DFT results

[PBEsol+DMFT] Ta2TiV2N5 [#156]: Sommerfeld constant = 8.15 mJ/(mol K²)
[PBEsol+DMFT] TaCoIr [#65]: Sommerfeld constant = 4.188 mJ/(mol K²)
[PBEsol+DMFT] CoPd4In3 [#10], ε_biax = +1.6% in the (001) plane: Sommerfeld constant = 87.84 mJ/(mol K²)
[PBEsol+DMFT] ScNiCoIn [#216], in the unit cell of ScIrCoIn: Sommerfeld constant = 19.844 mJ/(mol K²)
[PBEsol+DMFT] V2N [Pnnm]: Sommerfeld constant = 5.709 mJ/(mol K²)
[PBEsol+DMFT] ZrV3S5Te3 [#156]: Sommerfeld constant = 65.03 mJ/(mol K²)
[PBEsol+DMFT] W2IrRh, (110) film, about 8 Å thick, with Co for the outermost Rh: Sommerfeld constant = 11.952 mJ/(mol K²)
[PBEsol+DMFT] Mn6N [#162], ε_biax = +1.6% in the (0001) plane: Sommerfeld constant = 30.744 mJ/(mol K²)